SiO2(001) (I-42d)/tetragonal InGaSb2(100) [zincblende (110)]
functional: r2SCAN+rVV10
W_sep: 0.45 J/m²
smallest cross-interface atomic separation: 1.81 Å
interfacial dipole: 0.68 eV